Computed values

With r²SCAN+rVV10 with independent particles and HSE06's gap, where absorption reaches 1 per μm, we obtain for TiWMoO8 in P21 (gap: HSE06, wavelength: 589, thickness: 500) (remark: 0.35 eV above the gap) a photon energy at which the absorption coefficient reaches 1 μm⁻¹ of 3.52 eV.
With r²SCAN with independent particles and HSE06's gap, where absorption reaches 1 per μm, we obtain for monoclinic Tl2Ti4O9 in C2/m (gap: HSE06, wavelength: 589, thickness: 500) (remark: by direct transitions alone, 0.27 eV above the indirect gap) a photon energy at which the absorption coefficient reaches 1 μm⁻¹ of 4.22 eV.
Calculations on rock-salt magnesium sulphide in Fm-3m with r²SCAN with independent particles and HSE06's gap, where absorption reaches 1 per μm (remark: by direct transitions alone, 1.08 eV above the indirect gap) yield a photon energy at which the absorption coefficient reaches 1 μm⁻¹ of 4.89 eV.
With r²SCAN with independent particles and HSE06's gap, where absorption reaches 1 per μm, we obtain for monoclinic Bi8TiF6 in P2_1/m (gap: HSE06, wavelength: 193, thickness: 500) (remark: by direct transitions alone, 0.38 eV above the indirect gap) a photon energy at which the absorption coefficient reaches 1 μm⁻¹ of 1.59 eV.